r2SCAN+rVV10 predicts that V(110) on V-ended SrVO3(001) (cubic perovskite structure) has a work of separation W_sep of 3.87 J m⁻², a work of adhesion Wad (at most 2γ_metal) of 3.87 J m⁻², an equilibrium contact angle of 71 deg and an interlayer distance at the interface of 1.39 Å.

r2SCAN+rVV10 predicts that Ir(111) on top of Hf(0001) has a work of separation W_sep of 6.26 J m⁻², a shortest interatomic distance across the interface of 2.53 Å and a work function difference (Ir minus Hf) of 0.969 eV.

r2SCAN+rVV10 predicts that Cu(111) deposited on orthorhombic perovskite-type LaGaO₃(100) (remark: this method failed a lab check: a work of adhesion's change between two substrates) has a work of separation W_sep of 1.16 J m⁻², a work of adhesion Wad (at most 2γ_metal) of 1.16 J m⁻² and an equilibrium contact angle of 112 deg.

r2SCAN+rVV10 gives Co₂AlSi₂(011̄1) on top of Cu(100), coincidence cell 3 a work of separation W_sep of 2.87 J m⁻², a shortest interatomic distance across the interface of 2.21 Å and a work function difference (Co₂AlSi₂ minus Cu) of 0.0320 eV.

r2SCAN+rVV10 gives Pb(111) deposited on scheelite-type HfGeO₄(001) (remark: this method failed a lab check: a work of adhesion's change between two substrates) a work of separation W_sep of 0.390 J m⁻², a work of adhesion Wad (at most 2γ_metal) of 0.394 J m⁻² and an equilibrium contact angle of 98.9 deg.

r2SCAN+rVV10 predicts that RbTmO₂(0001) on top of CoAl₂O₄(111) has a work of separation W_sep of 0.291 J m⁻², a shortest interatomic distance across the interface of 2.90 Å and an interface dipole Δ of -3.13 eV.

r2SCAN+rVV10 predicts that ScNi₂(110) on top of β-MoTe₂(001) has a work of separation W_sep of 1.77 J m⁻², a shortest interatomic distance across the interface of 2.38 Å and a work function difference (ScNi₂ minus MoTe₂) of -0.56 eV.

r2SCAN+rVV10 gives LiC(011) on top of hexagonal BN(0001), coincidence cell 2 a work of separation W_sep of 0.280 J m⁻², a shortest interatomic distance across the interface of 2.81 Å and an interface dipole Δ of 0.217 eV.

r2SCAN+rVV10 gives HfB₂(0001) on top of CaSO₄(001) (remark: this method failed a lab check: work of separation) a work of separation W_sep of 0.750 J m⁻².

r2SCAN+rVV10 gives Nb₅Te₄(110) on top of Cu(110) a work of separation W_sep of 1.49 J m⁻², a shortest interatomic distance across the interface of 2.40 Å and a work function difference (Nb₅Te₄ minus Cu) of -0.657 eV.

r2SCAN+rVV10 gives two-layer ZrNbS₄ (remark: this method failed a lab check: work of separation) an ideal work of separation of 0.322 J m⁻².

r2SCAN+rVV10 gives NbAs₂(201̄) on top of ZrSi₂(001), coincidence cell 3 a work of separation W_sep of 1.88 J m⁻², a shortest interatomic distance across the interface of 2.32 Å and a work function difference (NbAs₂ minus ZrSi₂) of 0.635 eV.

r2SCAN+rVV10 predicts that Zr₅Te₄(110) on top of Cu(111), coincidence cell 2 has a work of separation W_sep of 1.65 J m⁻², a shortest interatomic distance across the interface of 2.54 Å and a work function difference (Zr₅Te₄ minus Cu) of -1.40 eV.

r2SCAN+rVV10 gives InSb(110) on top of ZrSe₂(0001) a work of separation W_sep of 0.22 J m⁻², a shortest interatomic distance across the interface of 3.27 Å and an interface dipole Δ of -0.51 eV.

r2SCAN+rVV10 gives Cu₂GeSe₃(010) on top of Na₂Se(110) a work of separation W_sep of 0.54 J m⁻², a shortest interatomic distance across the interface of 2.41 Å and an interface dipole Δ of 1.47 eV.

r2SCAN+rVV10 gives PrMg(100) on top of Ca₂SiO₄(100) (remark: this method failed a lab check: work of separation) a work of separation W_sep of 1.07 J m⁻².